YAl₂Si₂ [P3̄m1] was studied in DFT-PBE, where its net moment per formula unit equals 0.00 μB.

Within DFT-PBEsol, RuMnO₄ [Cmmm] (remark: doubtful) is found to have a net moment per formula unit of 1.63 μB.

Within HSEsol, BaTaS3 [P63/mmc] is found to have a net moment per formula unit of 0.00 μB.

Fe₅CoSi₂ [P4̄m2] was studied in SOGGA11, where its net moment per formula unit equals 9.34 μB.

Within r2SCAN+rVV10, CuZnAuI₄ [I4̄] is found to have a net moment per formula unit of 0.00 μB.

C₈H₄CuN₂O₄ [Pnma] was studied in r2SCAN+rVV10, where its net moment per formula unit equals 0.00 μB.

Within DFT-r2SCAN, CaTa₂O₄ [Pbcm] is found to have a net moment per formula unit of 0.00 μB.

Within DFT-r2SCAN, HfTiBe₂ [Fm3̄m] is found to have a net moment per formula unit of 0.00 μB.

Within DFT-r2SCAN, Pd₄CoCu₃O₈ [R3̄m] (remark: another spin order may be lower) is found to have a net moment per formula unit of 4.94 μB.

Within DFT-PBEsol, MnGa [P2₁3] (remark: another spin order may be lower) is found to have a net moment per formula unit of 2.04 μB.

Within r2SCAN+rVV10, AlTaCl₈ [Cmcm] is found to have a net moment per formula unit of 0.00 μB.

Within DFT-PBEsol, MnFePdNi₅ [Pmm2] (remark: another spin order may be lower) is found to have a net moment per formula unit of 9.79 μB.